Computed values

a learned potential, which relaxed it where DFT didn't gives Sc2Zr3Pt2Al (space group Cmcm) a volume, as a learned potential alone relaxes it of 19.83 Å³ per atom, a formation energy, as a learned potential alone relaxes it of -0.714 eV per atom and an energy above rivals, as a learned potential alone relaxes it of 100 meV per atom. a learned potential, which relaxed it where DFT didn't gives LuSc4Rh3 (space group P4/mmm, no. 123) a volume, as a learned potential alone relaxes it of 18.98 Å³ per atom, a formation energy, as a learned potential alone relaxes it of -0.758 eV per atom and an energy above rivals, as a learned potential alone relaxes it of 50 meV per atom. a learned potential, which relaxed it where DFT didn't predicts that CsRh2PbBi (space group P4/nmm, no. 129) has a volume, as a learned potential alone relaxes it of 27.95 Å³ per atom, a formation energy, as a learned potential alone relaxes it of -0.149 eV per atom and an energy above rivals, as a learned potential alone relaxes it of 91 meV per atom. the learned potential PET-OMATPES, at its own relaxed structure and not DFT's gives Rb2Mn2Te2O9 (space group R3m, no. 160) a volume, as a learned potential alone relaxes it of 15.21 Å³ per atom, a formation energy, as a learned potential alone relaxes it of -1.633 eV per atom and an energy above rivals, as a learned potential alone relaxes it of 61 meV per atom. the learned potential PET-MAD, at its own relaxed structure and not DFT's gives K2NaAuTe (space group P4/nmm) a volume, as a learned potential alone relaxes it of 34.81 Å³ per atom, a formation energy, as a learned potential alone relaxes it of -0.810 eV per atom and an energy above rivals, as a learned potential alone relaxes it of 79 meV per atom. a learned potential, which relaxed it where DFT didn't gives Ca3Y2Pd2Tl (space group I-42m) a volume, as a learned potential alone relaxes it of 26.51 Å³ per atom, a formation energy, as a learned potential alone relaxes it of -0.571 eV per atom and an energy above rivals, as a learned potential alone relaxes it of 72 meV per atom. a learned potential, which relaxed it where DFT didn't predicts that LaPtAu (space group Pmma, no. 51) has a volume, as a learned potential alone relaxes it of 22.36 Å³ per atom, a formation energy, as a learned potential alone relaxes it of -0.870 eV per atom and an energy above rivals, as a learned potential alone relaxes it of 53 meV per atom. a learned potential, which relaxed it where DFT didn't gives PdCu2H2 (space group P-3m1, no. 164) a volume, as a learned potential alone relaxes it of 8.75 Å³ per atom, a formation energy, as a learned potential alone relaxes it of 0.069 eV per atom and an energy above rivals, as a learned potential alone relaxes it of 157 meV per atom. a learned potential, which relaxed it where DFT didn't predicts that BaCrSe3 (space group P2_1/c, no. 14) has a volume, as a learned potential alone relaxes it of 26.97 Å³ per atom, a formation energy, as a learned potential alone relaxes it of -1.300 eV per atom and an energy above rivals, as a learned potential alone relaxes it of 28 meV per atom. a learned potential, which relaxed it where DFT didn't predicts that CoNiBeAl (space group F-43m, no. 216) has a volume, as a learned potential alone relaxes it of 10.25 Å³ per atom, a formation energy, as a learned potential alone relaxes it of -0.466 eV per atom and an energy above rivals, as a learned potential alone relaxes it of 65 meV per atom. a learned potential, which relaxed it where DFT didn't predicts that CrAsO5 (space group P4/n) has a volume, as a learned potential alone relaxes it of 11.92 Å³ per atom, a formation energy, as a learned potential alone relaxes it of -1.542 eV per atom and an energy above rivals, as a learned potential alone relaxes it of 34 meV per atom. the learned potential PET-MAD, at its own relaxed structure and not DFT's predicts that TlBiH2F6 (space group P4_222, no. 93) has a volume, as a learned potential alone relaxes it of 14.74 Å³ per atom, a formation energy, as a learned potential alone relaxes it of -2.025 eV per atom and an energy above rivals, as a learned potential alone relaxes it of 102 meV per atom.